SrCrCoPdP3 (Pc) by r2SCAN -> cell volume (70 atoms) 1191 Å³
Ti2IrO5 (C2/m) by MACE-MPA-0 (machine-learned potential) -> volume of the conventional unit cell (Z = 4) 374.2 Å³
Na3CrH6 (C2/m) by SevenNet-l3i5 (machine-learned potential) -> volume of the conventional unit cell 231.1 Å³, number of atoms in the cell 20
MoSb (P-6m2) by PBE -> conventional cell volume (Z = 1) 39.84 Å³
HfTi2TaS2Te5Se (Pm) by rVV10 -> volume of the conventional unit cell (12 atoms) 318.5 Å³
ordered W0.5Mo0.5Ni7 (P4/mmm) by r2SCAN -> unit cell volume 176.6 Å³, number of atoms in the cell 16
Li4Mn8Fe3AlO16 (Pm) by r2SCAN+U -> unit cell volume 386.9 Å³, number of formula units Z 1
YScInN3 (P3m1) by PBEsol -> unit cell volume 151.7 Å³, number of atoms in the cell 12
Ba3MgGe2 (Pn-3m) by r2SCAN -> unit cell volume 469.7 Å³, number of formula units Z 2, volume per atom 39.14 Å³
NaO3Br (P2_13) by PBEsol -> volume of the unit cell 300.2 Å³, number of formula units Z 4, volume per atom 15.01 Å³
Sc4PtZnAlGa (R3m) by PBEsol -> conventional cell volume (hexagonal axes) 435.0 Å³, number of atoms in the cell 24, volume per atom 18.12 Å³
VTiSi4 (C2/m) by r2SCAN -> volume of the unit cell 323.7 Å³, number of atoms in the cell 24